Simulation summary

Calculations on orthorhombic Ba4Pt3Cu (No. 25) with DFT (r2SCAN) yield a shear modulus of 16.8 GPa, a Young's modulus of 43.9 GPa, a Poisson ratio of 0.31, a density of 8.23 g/cm³, a hydrostatic bulk modulus of 38.2 GPa and a universal anisotropy index of 0.13.

Calculations on S substituting for N (site 7 of 7) in Zr4V3N7 (R3m) (4.76% S) with DFT (r2SCAN) (remark: doubtful: the cells may be in different spin or electronic states, so their differences needn't come from the stated change) yield a lattice constant a of 3.206 Å and a change in volume per atom of 5.213 %.

Calculations on monoclinic La6CoIn2 (No. 12) with DFT (r2SCAN) yield a quadrupole coupling size (In) of 7.15 MHz and a highest NQR line (In) of 1.19 MHz.

Calculations on O vacancy in Bi6TeO12 (R-3) (site 18f at 0.04 0.2 0.39, in the growth that favours it most) with r²SCAN+rVV10 with HSE06 band edges (remark: further charges may be stable) yield a formation energy with Fermi level in mid gap of 1.17 eV.

Calculations on orthorhombic Ta2NbP (No. 63) with DFT (r2SCAN) yield a plasma frequency of 3.92 eV, a rms Fermi velocity of 4.87 ×10⁵ m/s, a resistivity times mean free path of 16.6 ×10⁻¹⁶ Ω m², a lowest plasma frequency of 3.83 eV, a highest plasma frequency of 4.02 eV and a resistivity times mean free path along best axis of 16.3 ×10⁻¹⁶ Ω m².

Calculations on orthorhombic Cr3O8 (No. 58) with hybrid DFT (HSE06) yield a sizes of the largest moments within atomic spheres (Cr) of 1.67 μB.

Calculations on rhombohedral Ca2RhSi (No. 160) with r²SCAN+rVV10 yield a wavelength (dip in reflectance) of 510 nm and a reflectance (dip in reflectance) of 39 %.

Calculations on HfMoO5 (P21/c) with HSE06+D3 yield a formation energy of -2.55 eV/atom.

With hybrid DFT (HSE06), we obtain for a random alloy of V1.875Mn0.125O5 (Pmmn) a theoretical band gap of 2.76 eV.

With r²SCAN+rVV10, we obtain for cubic barium chloride (No. 225) a mean phonon frequency (Ba) of 86 cm-1 and a mean phonon frequency (Cl) of 145 cm-1.

With DFT (r2SCAN), we obtain for tetragonal CoRhP (No. 129) a plasma frequency of 2.54 eV, a rms Fermi velocity of 2.27 ×10⁵ m/s, a resistivity times mean free path of 18.4 ×10⁻¹⁶ Ω m², a lowest plasma frequency of 2.22 eV, a highest plasma frequency of 2.68 eV and a resistivity times mean free path along best axis of 16.0 ×10⁻¹⁶ Ω m².

Calculations on orthorhombic Co2C (dicobalt carbide) (No. 58) with DFT (r2SCAN) yield a states at the Fermi level of 0.46 per eV per atom.